{"compound": "Y4CuTe3", "space_group": "R-3m", "method": "HSE06", "cell volume V (hexagonal axes, Z = 3) [Å³]": 665.8, "volume per atom [Å³]": 27.74}
{"compound": "NaSbSe2", "space_group": "R-3m", "method": "Hartree-Fock", "cell volume V (hexagonal axes) [Å³]": 334.2, "number of formula units Z": 3}
{"compound": "Ta3WO8", "space_group": "I4/mmm", "method": "SevenNet-l3i5 (machine-learned potential)", "cell volume V [Å³]": 255.2, "number of formula units Z": 2}
{"compound": "Hg2SeTe", "space_group": "P2", "method": "PBEsol", "cell volume V [Å³]": 332.9, "number of formula units Z": 3, "volume per atom [Å³]": 27.74}
{"compound": "PbZnTe2", "space_group": "R3m", "method": "PBE", "cell volume V (hexagonal axes) [Å³]": 461.4, "number of atoms in the cell": 12}
{"compound": "LiB11C3", "space_group": "Ima2", "method": "r2SCAN", "cell volume V [Å³]": 418.2, "number of atoms in the cell": 60}
{"compound": "SrPt2As", "space_group": "I-42d", "method": "PET-OMat-S (machine-learned potential)", "cell volume V (Z = 4) [Å³]": 432.6}
{"compound": "FePO4", "space_group": "Cmcm", "method": "SevenNet-0 (machine-learned potential)", "remark": "not the ground state", "cell volume V (24 atoms) [Å³]": 268.9}
{"compound": "alpha-CdSO4", "space_group": "Pmn21", "method": "BLYP", "cell volume V (12 atoms) [Å³]": 163.0}
{"compound": "K2MoCl3Br3", "space_group": "R3m", "method": "PET-OMat-S (machine-learned potential)", "cell volume V (hexagonal axes) [Å³]": 837.9, "number of formula units Z": 3}
{"compound": "AgVB2O6", "space_group": "Cmc2_1", "method": "r2SCAN", "cell volume V (Z = 4) [Å³]": 504.4, "volume per atom [Å³]": 12.61}
{"compound": "ScZr2MoAg2", "space_group": "P4/mmm", "method": "r2SCAN", "cell volume V (6 atoms) [Å³]": 117.8}